Simulation summary

Ga_Sn in Ba₃Sn₂ in P4₃2₁2, #96 was studied in r²SCAN with HSE06 band edges, where its zero-phonon line energy E_ZPL for capture of a hole by the defect with charge -1 equals 0.45 eV, its Franck-Condon shift dFC for capture of a hole by a center of charge -1 equals 0.05 eV, its PL peak position for radiative hole capture by the -1 charge state equals 0.40 eV and its PL band width W(300 K) for hole capture by the -1 state equals 0.13 eV.
Ba₂SrTeO₆ in R3̄, #148 was studied in r2SCAN, where its a-axis thermal pressure coefficient at room temperature equals 2.1 MPa/K, its b-axis thermal pressure coefficient at room temperature equals 2.1 MPa/K and its thermal pressure coefficient along the c axis at room temperature equals 4.7 MPa/K.